Simulation summary

We ran r2SCAN+rVV10 on CaLaCuTe2Se (space group Cmcm) and found that its formation energy relative to the convex hull is 106 meV atom⁻¹, its energy of cohesion is 4.54 eV per atom, its density is 5.74 g cm⁻³ and its ΔH_f (incl. SOC) is -1.489 eV per atom.
When FrTbTe2 (space group R-3m) is calculated with r2SCAN+rVV10 (remark: 4f levels left out), the formation energy relative to the convex hull is 0.0 meV atom⁻¹, the density is 6.64 g cm⁻³ and the ΔH_f (incl. SOC) is -1.616 eV per atom.